Computed values

crystal & symmetry & case & theory & remark & result \\
\hline
RbCdFe$_2$Br$_8$ & C2/m, monoclinic & - & HSE06 hybrid DFT & - & sizes of the largest moments within atomic spheres (Fe) 3.95 μB; sizes of the largest moments within atomic spheres (Br) 0.16 μB \\
La$_2$AuSn$_8$ & P4/mmm, tetragonal & - & r2SCAN meta-GGA & - & interband ε2 (0.5 eV) 157; interband ε2 (0.75 eV) 88; interband ε2 (1 eV) 63; interband ε2 (1.25 eV) 46; interband ε2 (1.5 eV) 35; interband ε2 (2 eV) 20 \\
Sb$_2$Te & Cmcm, orthorhombic & - & PBEsol + spin-orbit coupling & - & plasma energy (a) 7.3 eV; plasma energy (b) 8.4 eV; plasma energy (c) 6.2 eV \\
Ba$_4$RhO$_6$ & R-3c, rhombohedral & - & r2SCAN meta-GGA & - & field gradient Vzz (Rh) -16.4 ×10²¹ V/m²; field gradient's asymmetry (Rh) 0.27; field gradient Vzz (O) 10.4 ×10²¹ V/m²; field gradient's asymmetry (O) 0.16; quadrupole coupling size (O) 6.46 MHz; highest NQR line (O) 1.93 MHz \\
Sr$_2$HfS$_4$ & Pbam, orthorhombic & F-on-S substitution (next to 2 Hf), 1 in 16 & r2SCAN+D3(BJ)-ATM & doubtful & net spin moment of the cell 0.333 μB; largest spin moment on one atom 0.055 μB \\
TlLaGeSe$_4$ & Pbca, orthorhombic & Ge-on-La antisite defect & r2SCAN+rVV10 with HSE06 band edges & further charges may be stable & transition level above valence band (+1/-1) 0.26 eV; transition level below conduction band (+1/-1) 1.73 eV \\
HfPt8 & I4/mmm & - & r2SCAN meta-GGA & - & volume 15.6 Å³ per atom \\
C$_{14}$H$_9$Cl$_2$NO$_5$ & P-1, triclinic & - & r2SCAN+rVV10 & - & electrons per atom (filled shells, N 2p) 1.8; band centre from the valence band top (filled shells, N 2p) -7.82 eV; electrons per atom (filled shells, Cl 3p) 5.0; band centre from the valence band top (filled shells, Cl 3p) -3.06 eV \\
Y4GeTe4 & C2/m & at 300 K & r2SCAN+rVV10 & - & lattice thermal conductivity within one 100 nm grain (a) 2.1 W/(m K); lattice thermal conductivity within one 100 nm grain (b) 4.0 W/(m K); lattice thermal conductivity within one 100 nm grain (c) 2.1 W/(m K) \\
Pb$_3$CdSe$_4$ & C2/m, monoclinic & -0.75% biaxial strain in the (010) plane & HSE06 hybrid DFT & doubtful: the k-points may have missed a band edge, or a crossing of bands & calculated band gap 1.28 eV \\
melt-quenched amorphous Zr$_{33.33}$O$_{66.67}$ & - & Te-on-Zr substitution, mean over sites & HSE06 hybrid DFT & this method failed its lab check; a learned potential made the glass & effective correlation energy U (charge +1) -1.00 eV; effective correlation energy U (charge 0) 2.73 eV \\
wurtzite ZnO & - & complex formed by an In-on-Zn substitution and a Si-on-Zn substitution & r2SCAN meta-GGA & - & binding energy (positive if they attract) (In_Zn(+1) + Si_Zn(+2) → In_Zn–Si_Zn(+3)) -0.90 eV \\